Formula; Symmetry; Functional; Result
monoclinic RbSc(CO₃)₂; C2/c; r2SCAN; "electron DOS mass mde 1.5 m0; conduction band effective density of states Nc at 300 K 4.6e+19 per cm³; energy separation between the two lowest conduction bands 0.10 eV; hole effective mass mh* 4.8 m0; hole DOS effective mass 7.5 m0; Nv at 300 K 5.1e+20 per cm³"
trigonal CaNdInBr₆; P3̄1c; r²SCAN+rVV10; "electron DOS mass mde 3.2 m0; conduction band effective density of states Nc at 300 K 1.5e+20 per cm³; energy separation between the two lowest conduction bands 0.00 eV; hole effective mass mh* 0.81 m0; hole DOS effective mass 0.77 m0; Nv at 300 K 1.7e+19 per cm³"
trigonal RbNiRhF₆; P312; r²SCAN+U; "electron DOS mass mde 24 m0; conduction band effective density of states Nc at 300 K 2.9e+21 per cm³; energy separation to the next conduction band of the same spin 0.01 eV; energy distance to the bottom of the conduction band of opposite spin 0.00 eV; hole DOS effective mass 39 m0; Nv at 300 K 6.1e+21 per cm³"
sodium rhodizonate (NaC₃O₃); -; r2SCAN; "electron DOS mass mde 3.3 m0; conduction band effective density of states Nc at 300 K 1.5e+20 per cm³; energy separation between the two lowest conduction bands 0.00 eV; hole effective mass mh* 2.1 m0; hole DOS effective mass 2.9 m0; Nv at 300 K 1.2e+20 per cm³"
monoclinic K₂Tc₃Se₆; C2/c; r2SCAN; "electron DOS mass mde 24 m0; conduction band effective density of states Nc at 300 K 2.9e+21 per cm³; energy separation between the two lowest conduction bands 0.00 eV; hole effective mass mh* 1.9 m0; hole DOS effective mass 3.4 m0; Nv at 300 K 1.6e+20 per cm³"
monoclinic K₆AlP₃; P2₁/m; r²SCAN+rVV10; "electron DOS mass mde 0.29 m0; conduction band effective density of states Nc at 300 K 3.9e+18 per cm³; energy separation between the two lowest conduction bands 0.74 eV; hole effective mass mh* 2.0 m0; hole DOS effective mass 2.2 m0; Nv at 300 K 8e+19 per cm³"
monoclinic Hf₂Rh₂SbAs; Pm; r2SCAN; "electron DOS mass mde 0.85 m0; conduction band effective density of states Nc at 300 K 2e+19 per cm³; energy separation between the two lowest conduction bands 0.20 eV; hole effective mass mh* 0.46 m0; hole DOS effective mass 1.4 m0; Nv at 300 K 3.9e+19 per cm³"
BiIrTe; P213; r2SCAN; "electron DOS mass mde 1.1 m0; conduction band effective density of states Nc at 300 K 3e+19 per cm³; energy separation between the two lowest conduction bands 0.00 eV; hole effective mass mh* 0.29 m0; hole DOS effective mass 1.7 m0; Nv at 300 K 5.5e+19 per cm³"